Simulation summary

formula; symmetry; method; remark; lattice thermal conductivity anisotropy κ_max/κ_min at 300 K (r2SCAN+U, BTE); lattice thermal conductivity along the least conductive direction at 300 K (BTE, r2SCAN+U) [W/(m·K)]; r2SCAN+U direction-averaged lattice thermal conductivity κL at 300 K [W/(m·K)]
Na₂Ni₃O₅; P1̄, no. 2; Boltzmann equation in r2SCAN+U; without scattering by spins; 1.63; 7.20; 9.40